DFT results

Task: estimate the SevenNet-0 (machine-learned potential) result for AsAuBa2 [Fm-3m, #225].
Answer: cell volume V (Z = 4) 525.8 Å³ and volume per atom 32.86 Å³

Task: estimate the GGA-PBE result for tungsten silicide [P6/mmm, #191].
Answer: volume of the conventional unit cell 42.34 Å³ and number of formula units Z 1

Task: estimate the BEEF-vdW result for Ba3S8Sn2Sr [C2, #5].
Answer: conventional cell volume (28 atoms) 859.5 Å³ and volume per atom 30.70 Å³

Q: What does GGA-PBEsol give for Mg2SbH [P4/nmm]?
A: The cell volume is 140.6 Å³, the number of formula units Z is 2 and the volume per atom is 17.58 Å³.

Q: What does PET-MAD-S 1.6 (machine-learned potential) give for NRuTa [P4/nmm, #129]?
A: The cell volume (6 atoms) is 71.55 Å³ and the volume per atom is 11.92 Å³.

Q: What does r²SCAN give for AuBe2InTe4 [I-4, #82]?
A: The unit cell volume is 437.3 Å³ and the number of atoms in the cell is 16.

Q: What does r²SCAN give for BC2Sc2 [I4/mmm, #139]?
A: The cell volume is 118.7 Å³ and the number of formula units Z is 2.

Task: estimate the PET-OMat-S (machine-learned potential) result for AgBr7Cs2 [I4/mmm, #139].
Answer: volume of the conventional unit cell (Z = 2) 791.8 Å³ and volume per atom 39.59 Å³

Q: What does r2SCAN+SOC give for Ag2AuSrY2 [I4mm, #107]?
A: The volume of the unit cell is 600.2 Å³, the number of formula units Z is 4 and the volume per atom is 25.01 Å³.

Q: What does r2SCAN+rVV10 give for Cs3Sc4Se8 [R-3m, #166]?
A: The unit-cell volume (hexagonal axes, Z = 3) is 1340 Å³.

Q: What does r2SCAN+rVV10 give for VSeBr [C2/m]?
A: The cell volume V (Z = 4) is 279.6 Å³ and the volume per atom is 23.30 Å³.

Task: estimate the r²SCAN result for FeMn [P-3m1, #164].
Answer: volume of the conventional unit cell 53.48 Å³ and number of formula units Z 2